crystal  space group  system  functional  formation energy E_f [eV]
ordered Mg1.5Zn0.5SnO4  No. 44  neutral oxygen vacancy defect (next to 2 Mg, 1 Sn and 1 Zn), 28-atom cell, from the pure elements  r²SCAN+D3(BJ)  4.97